Simulation summary

Sr2SF2 (P-3m1, #164) by DFT (r2SCAN) -> heat of formation -3.50 eV per atom